First-principles data

Calculations on hexagonal Fe3Ba3Se7 (P6_3mc, hexagonal) with r²SCAN+rVV10 yield an average Bader volume of Ba of 27.7 Å³, an average Bader volume of Fe of 12.6 Å³ and an average Bader volume of Se of 36.1 Å³.
With DFT (r2SCAN), we obtain for hexagonal InNiNb4C2 (P-6m2, hexagonal) an average Bader volume of Nb of 13.7 Å³, an average Bader volume of Ni of 16.8 Å³, an average Bader volume of In of 22.4 Å³ and an average Bader volume of C of 11.2 Å³.